Simulation summary

Formula & Symmetry & Case & Functional & Remark & Result \\
\hline
Pd₂Pt₃ & I4/mmm & - & r2SCAN & - & product of resistivity and electron mean free path along the least favourable axis 5.96 ×10⁻¹⁶ Ω m²; transport spin polarisation -4 % \\
ordered MgTe₀.₇₅S₀.₂₅ & Pmn2₁ & - & r²SCAN and r²SCAN+rVV10 & - & largest n³r divided by the dielectric constant along the field 0.69 pm/V \\
ScZr₃Zn₆ & P2₁/m & - & r2SCAN & - & density of states at the Fermi level 0.53 per eV per atom \\
SbN₉ & R3̄ & - & HSE06+BSE & - & binding energy of the lowest Q = 0 exciton 1.436 eV; spectral position of the lowest-energy bright exciton 3.279 eV \\
ordered Ba₀.₈Ca₀.₂Se & R3̄m & - & r²SCAN+rVV10 & - & cell volume per atom 33.9 Å3/atom \\
AlTi₂VO₆ & R3 & - & r2SCAN & - & ΔE_f -3.06 eV per atom \\
Sr₄InO₅ & I4 & - & r2SCAN & - & shear modulus G 46.2 GPa; Young's modulus (Y) 118 GPa; Poisson's ratio 0.28; density 5.39 g/cm3; bulk modulus (K) 90.1 GPa; universal anisotropy index (5G_V/G_R + K_V/K_R − 6) 0.03 \\
Y₂PdSn₄ & Amm2 & - & r2SCAN & - & ⟨q_Bader⟩(Y) 1.65 e; ⟨q_Bader⟩(Pd) -1.11 e; ⟨q_Bader⟩(Sn) -0.54 e \\
Cs₂Rb₄Au₂O & I4/mmm & - & r2SCAN & - & bare intraband plasma frequency ħω_p 2.22 eV; position of the lowest plasmon resonance 1.81 eV; optical transparency window width ΔE above the plasmon 0.67 eV; solar absorptance of an opaque sample 67 %; T_lum (film thickness 10 nm) 95 %; spectral width of the hyperbolic regime 0.00 eV \\
NbAl & P4/mmm & - & r²SCAN+SOC & - & ΔE_f -0.35 eV per atom \\
Ca₃MnI₈ & R3̄m & - & r²SCAN+U+rVV10 & - & EFG tensor eigenvalue V_zz for Ca 0.51 ×10²¹ V/m²; EFG asymmetry parameter η at the Ca site 0.05; modulus of the calcium nuclear quadrupole coupling e²Qq/h 0.506 MHz; highest Ca NQR frequency 0.108 MHz; EFG tensor eigenvalue V_zz for Mn -0.074 ×10²¹ V/m²; EFG asymmetry parameter η at the Mn site 0.03 \\
β-tin(II) tetraborate & - & substitutional C impurity at the O site, at (0.22, 0.87, 0.27) on the 4b Wyckoff position & HSE06 & further charges may be stable & transition level ε(0/-1) measured from the VBM 1.00 eV; transition level ε(0/-1) measured down from the CBM 3.79 eV; transition level ε(-1/-2) measured from the VBM 2.21 eV; transition level ε(-1/-2) measured down from the CBM 2.58 eV \\